{"compound": "Sn2Ge2Sb5", "space_group": "R-3m", "method": "r2SCAN+rVV10", "unit-cell volume (hexagonal axes, 54 atoms) [Å³]": 1617}
{"compound": "DyVO4", "space_group": "I41/amd", "method": "MACE-MPA-0 (machine-learned potential)", "unit-cell volume [Å³]": 333.5, "number of atoms in the cell": 24}
{"compound": "β-V2N", "space_group": "P-31m", "method": "DFT-PBEsol", "unit-cell volume [Å³]": 91.70, "number of atoms in the cell": 9, "volume per atom [Å³]": 10.19}
{"compound": "lithium silicide (Li3Si)", "space_group": "Cmmm", "method": "DFT-PBE", "unit-cell volume (32 atoms) [Å³]": 521.6, "volume per atom [Å³]": 16.30}